DFT results

BaSn0.25Zr0.75O3/LaInO3, strained to BaSn0.25Zr0.75O3 (001) | a dielectric-dependent hybrid + spin-orbit coupling (remark: this method failed a lab check: barrier for electrons) | electron barrier from the first layer into the second: -0.394 eV
In₀.₆₂₅Al₀.₃₇₅As₀.₂₅P₀.₇₅/InP, strained to InP (110) | HSE06 + spin-orbit coupling | electron barrier from the first layer into the second: -0.275 eV | hole barrier from the first layer into the second: 0.026 eV | theoretical first layer's gap: 1.634 eV | theoretical second layer's gap: 1.384 eV
Ga₀.₆₈₇₅In₀.₃₁₂₅N/Ga₀.₂₅Al₀.₇₅N, strained to In₀.₀₆₂₅Ga₀.₉₃₇₅N (0001) | HSE06 + spin-orbit coupling | electron barrier from the first layer into the second: 1.72 eV | theoretical first layer's gap: 1.96 eV | theoretical second layer's gap: 4.41 eV
In₀.₁₈₇₅Al₀.₇₅Ga₀.₀₆₂₅N/Ga₀.₄₃₇₅Al₀.₅₆₂₅N, strained to GaN (10−10) | HSE06 + spin-orbit coupling | electron barrier from the first layer into the second: 0.302 eV | theoretical first layer's gap: 3.878 eV | theoretical second layer's gap: 4.117 eV
AlSb₀.₂₅As₀.₇₅/Al₀.₆₈₇₅In₀.₃₁₂₅As, strained to InP (001) | HSE06 + spin-orbit coupling | electron barrier from the first layer into the second: 0.068 eV | hole barrier from the first layer into the second: 0.141 eV | theoretical first layer's gap: 1.500 eV | theoretical second layer's gap: 1.709 eV
BiSc₀.₂₅Al₀.₇₅O₃/LaAlO₃, strained to Sr₀.₅Pb₀.₅Ti₀.₇₅Ge₀.₂₅O₃ (001) | a dielectric-dependent hybrid + spin-orbit coupling (remark: this method failed a lab check: barrier for electrons) | electron barrier from the first layer into the second: 1.54 eV
ZnSe/CdSe, strained to Zn₀.₅₂Cd₀.₄₈Se (001) | HSE06 + spin-orbit coupling | electron barrier from the first layer into the second: -0.746 eV | hole barrier from the first layer into the second: 0.00114 eV | theoretical first layer's gap: 2.04 eV | theoretical second layer's gap: 1.30 eV [measured: the interface of CdSe with ZnSe: conduction band offset = 826 meV (in size), valence band offset = 230 meV (in size)]
Ga₀.₈₁₂₅In₀.₁₈₇₅As/GaP₀.₆₂₅As₀.₃₇₅, strained to GaAs (001) | HSE06 + spin-orbit coupling | electron barrier from the first layer into the second: 0.402 eV | hole barrier from the first layer into the second: 0.245 eV | theoretical first layer's gap: 1.03 eV | theoretical second layer's gap: 1.68 eV
Si0.6875Ge0.21875Sn0.09375/Si0.25Ge0.75 on Si0.25Ge0.75(001) | HSE06 + spin-orbit coupling | electron barrier from the first layer into the second: 0.288 eV | hole barrier from the first layer into the second: -0.194 eV | theoretical first layer's gap: 0.831 eV | theoretical second layer's gap: 0.925 eV
KTaO3/KNb0.75Ta0.25O3, strained to KNb0.75Ta0.25O3 (001) | a dielectric-dependent hybrid + spin-orbit coupling (remark: this method failed a lab check: barrier for electrons) | electron barrier from the first layer into the second: -0.592 eV
β-AlGaO3/β-Al0.75In0.25GaO3 on β-Al0.25Ga1.75O3(010) | a dielectric-dependent hybrid + spin-orbit coupling | electron barrier from the first layer into the second: -0.570 eV | theoretical first layer's gap: 6.19 eV | theoretical second layer's gap: 5.58 eV
Al0.9375Ga0.0625N/Al0.625Ga0.375N on AlN(0001) | HSE06 + spin-orbit coupling | electron barrier from the first layer into the second: -0.502 eV | theoretical first layer's gap: 5.474 eV | theoretical second layer's gap: 4.692 eV
Ge₀.₃₁₂₅Si₀.₆₈₇₅/Ge₀.₁₂₅Si₀.₈₇₅, strained to Si₀.₇₅Ge₀.₂₅ (001) | HSE06 + spin-orbit coupling | electron barrier from the first layer into the second: -0.154 eV | hole barrier from the first layer into the second: 0.142 eV | theoretical first layer's gap: 1.009 eV | theoretical second layer's gap: 0.997 eV
In₀.₉₃₇₅Al₀.₀₆₂₅As₀.₈₇₅Sb₀.₁₂₅/In₀.₆₈₇₅Al₀.₁₂₅Ga₀.₁₈₇₅As₀.₆₈₇₅Sb₀.₃₁₂₅, strained to GaSb (001) | HSE06 + spin-orbit coupling | electron barrier from the first layer into the second: 0.224 eV | hole barrier from the first layer into the second: -0.118 eV | theoretical first layer's gap: 0.250 eV | theoretical second layer's gap: 0.356 eV
GaN/AlN on Al0.375Ga0.625N(0001) | HSE06 + spin-orbit coupling | electron barrier from the first layer into the second: 1.37 eV | theoretical first layer's gap: 3.28 eV | theoretical second layer's gap: 5.29 eV [measured: the interface of AlN with GaN (zincblende): conduction band offset = 1.4 eV (in size, at Gamma point)]
CaZrO3/KNbO3 on KNbO3(001) | a dielectric-dependent hybrid + spin-orbit coupling (remark: this method failed a lab check: barrier for electrons) | electron barrier from the first layer into the second: -2.766 eV
GaSb/GaSb₀.₈₁₂₅As₀.₁₈₇₅, strained to GaSb (001) | HSE06 + spin-orbit coupling | electron barrier from the first layer into the second: -0.242 eV | hole barrier from the first layer into the second: 0.024 eV | theoretical first layer's gap: 0.589 eV | theoretical second layer's gap: 0.371 eV
In₀.₂₅Al₀.₇₅As₀.₄₃₇₅Sb₀.₅₆₂₅/In₀.₁₂₅Al₀.₃₇₅Ga₀.₅Sb, strained to GaSb (001) | HSE06 + spin-orbit coupling | electron barrier from the first layer into the second: 0.070 eV | hole barrier from the first layer into the second: -0.426 eV | theoretical first layer's gap: 1.371 eV | theoretical second layer's gap: 1.014 eV
Ba₀.₅Pb₀.₅Zr₀.₇₅Hf₀.₂₅O₃/PbSnO₃, strained to SrHfO₃ (001) | a dielectric-dependent hybrid + spin-orbit coupling (remark: this method failed a lab check: barrier for electrons) | electron barrier from the first layer into the second: -1.13 eV
In₀.₅₆₂₅Ga₀.₄₃₇₅As₀.₃₁₂₅P₀.₆₈₇₅/In₀.₅₆₂₅Al₀.₁₈₇₅Ga₀.₂₅As, strained to InP (001) | HSE06 + spin-orbit coupling | electron barrier from the first layer into the second: -0.157 eV | hole barrier from the first layer into the second: -0.0877 eV | theoretical first layer's gap: 1.13 eV | theoretical second layer's gap: 0.882 eV
Al₀.₃₇₅Ga₀.₆₂₅As₀.₉₃₇₅Sb₀.₀₆₂₅/Hg₀.₁₈₇₅Zn₀.₈₁₂₅S₀.₅₆₂₅Te₀.₄₃₇₅, strained to Ge (110) | HSE06 + spin-orbit coupling (remark: this method failed a lab check: barrier for electrons) | electron barrier from the first layer into the second: -0.354 eV
GaSb/GaSb₀.₅₆₂₅As₀.₄₃₇₅, strained to GaSb (001) | HSE06 + spin-orbit coupling | electron barrier from the first layer into the second: -0.414 eV | hole barrier from the first layer into the second: 0.058 eV | theoretical first layer's gap: 0.589 eV | theoretical second layer's gap: 0.234 eV
ZnTe₀.₂₅S₀.₇₅/ZnSe₀.₈₇₅S₀.₁₂₅, strained to Hg₀.₂₅Zn₀.₇₅S (001) | HSE06 + spin-orbit coupling | electron barrier from the first layer into the second: -0.117 eV | hole barrier from the first layer into the second: 0.217 eV | theoretical first layer's gap: 2.310 eV | theoretical second layer's gap: 2.410 eV
GaSb₀.₈₇₅As₀.₁₂₅/AlAs, strained to In₀.₄₁Al₀.₅₉As (110) | HSE06 + spin-orbit coupling | electron barrier from the first layer into the second: 0.0864 eV | hole barrier from the first layer into the second: 1.38 eV | theoretical first layer's gap: 0.381 eV | theoretical second layer's gap: 1.85 eV
Al0.5Ga0.5Sb/GaSb on InAs(110) | HSE06 + spin-orbit coupling | electron barrier from the first layer into the second: -0.292 eV | hole barrier from the first layer into the second: -0.207 eV | theoretical first layer's gap: 1.118 eV | theoretical second layer's gap: 0.619 eV
In₀.₂₅Al₀.₇₅As₀.₃₇₅P₀.₆₂₅/ZnTe₀.₅₆₂₅S₀.₄₃₇₅, strained to In₀.₁₂₅Ga₀.₈₇₅As (110) | HSE06 + spin-orbit coupling (remark: this method failed a lab check: barrier for electrons) | electron barrier from the first layer into the second: 0.179 eV
In₀.₆₈₇₅Al₀.₁₂₅Ga₀.₁₈₇₅As/InP, strained to InP (001) | HSE06 + spin-orbit coupling | electron barrier from the first layer into the second: 0.250 eV | hole barrier from the first layer into the second: 0.426 eV | theoretical first layer's gap: 0.708 eV | theoretical second layer's gap: 1.384 eV
In0.0625Al0.9375As0.5625Sb0.4375/In0.25Al0.75As0.5Sb0.5 on InP(001) | HSE06 + spin-orbit coupling | electron barrier from the first layer into the second: 0.0661 eV | hole barrier from the first layer into the second: -0.155 eV | theoretical first layer's gap: 1.53 eV | theoretical second layer's gap: 1.44 eV
AlP₀.₃₇₅As₀.₆₂₅/Ge, strained to Ge (110) | HSE06 + spin-orbit coupling (remark: this method failed a lab check: barrier for electrons) | electron barrier from the first layer into the second: 0.114 eV
La₀.₅Bi₀.₅Al₀.₅Lu₀.₅O₃/BaTiO₃, strained to BaTiO₃ (001) | a dielectric-dependent hybrid + spin-orbit coupling (remark: this method failed a lab check: barrier for electrons) | electron barrier from the first layer into the second: -1.187 eV
In0.125Ga0.875As0.125Sb0.875/In0.5625Al0.4375As on In0.55Ga0.45As(001) | HSE06 + spin-orbit coupling | electron barrier from the first layer into the second: -0.283 eV | hole barrier from the first layer into the second: 1.06 eV | theoretical first layer's gap: 0.518 eV | theoretical second layer's gap: 1.29 eV
AlSb0.0625P0.9375/GaP0.875As0.125, strained to GaP0.875As0.125 (001) | HSE06 + spin-orbit coupling | electron barrier from the first layer into the second: 0.631 eV | hole barrier from the first layer into the second: -0.283 eV | theoretical first layer's gap: 1.801 eV | theoretical second layer's gap: 2.149 eV